First-principles data

We ran r2SCAN with HSE06 band edges on La on Ba's site in Ba3P6O6N8 (P-3) (site 1a at 0 0 0, in equilibrium with the phases into which the crystal would decompose) (remark: further charges may be stable) and found that its E_form at the VBM (q = 0) is 2.60 eV and its E_form at the VBM (q = -1) is 5.21 eV. We ran r2SCAN with HSE06 band edges on O-site N in Mg₂ZnO₃ (P3̄m1) (Wyckoff position 2d (1/3, 2/3, 0.83), most favorable growth conditions for the defect) and found that its E_form at the VBM (q = +3) is 2.02 eV, its E_form at the VBM (q = 0) is 2.98 eV and its E_form at the VBM (q = -1) is 4.96 eV. We ran r2SCAN with HSE06 band edges on Ge-site As in yavapaiite-type BaGe(PO₄)₂ (C2/m) (at the chemical potential limit most favorable to the defect) and found that its E_form at the VBM (q = +1) is -2.52 eV, its E_form at the VBM (q = 0) is 1.18 eV and its E_form at the VBM (q = -1) is 4.47 eV. When Tb on the Cu site in Tb₃CuSiSe₇ (P6₃) (at the chemical potential limit most favorable to the defect) is calculated with r2SCAN with HSE06 band edges (remark: further charges may be stable), the E_form at the VBM (q = +2) is -0.32 eV. We ran r2SCAN with HSE06 band edges on Mg on Sc's site in Ba2Sc2(B2O5)(BO3)2 (C2/c) (site 4a at 0 0 0, in the growth that favours it most) (remark: further charges may be stable) and found that its E_form at the VBM (q = 0) is 1.00 eV and its E_form at the VBM (q = -1) is 2.35 eV. When La vacancy in RbLaW2O8 (C2/m) (in the growth that favours it most) is calculated with r2SCAN with HSE06 band edges (remark: further charges may be stable), the E_form at the VBM (q = -3) is 10.68 eV. We ran r2SCAN with HSE06 band edges on Be-site Al in RbBe₂P₃O₁₀ (C2/c) (at the chemical potential limit most favorable to the defect) and found that its E_form at the VBM (q = +1) is -3.02 eV, its E_form at the VBM (q = 0) is 3.24 eV and its E_form at the VBM (q = -1) is 7.66 eV. When a Ta interstitial in trigonal YOF (at the chemical potential limit most favorable to the defect) is calculated with r2SCAN with HSE06 band edges (remark: further charges may be stable), the E_form at the VBM (q = +5) is -10.46 eV, the E_form at the VBM (q = +4) is -7.89 eV, the E_form at the VBM (q = +3) is -5.66 eV, the E_form at the VBM (q = +2) is -2.10 eV and the E_form at the VBM (q = +1) is 1.81 eV. When P-site O in CdSiAsP (Cc) (at the chemical potential limit most favorable to the defect) is calculated with r2SCAN with HSE06 band edges, the E_form at the VBM (q = +1) is 1.31 eV, the E_form at the VBM (q = 0) is 2.75 eV and the E_form at the VBM (q = -1) is 3.71 eV. When Ca-site Cr in Ba₃Ca₂Si₂N₆ (C2/c) (at the chemical potential limit most favorable to the defect) is calculated with r2SCAN with HSE06 band edges (remark: further charges may be stable), the E_form at the VBM (q = -2) is 8.05 eV. We ran r2SCAN+rVV10 with HSE06 band edges on Dy on Sn's site in Ba5SnTe6 (C2/m) (in the growth that favours it most) and found that its E_form at the VBM (q = +1) is -1.20 eV and its E_form at the VBM (q = 0) is 1.09 eV. We ran r2SCAN with HSE06 band edges on Mg-site Ni in chalcopyrite MgSiAs₂ (at the chemical potential limit most favorable to the defect) and found that its E_form at the VBM (q = +2) is 1.52 eV, its E_form at the VBM (q = +1) is 1.23 eV, its E_form at the VBM (q = 0) is 1.31 eV, its E_form at the VBM (q = -1) is 2.37 eV and its E_form at the VBM (q = -2) is 4.37 eV.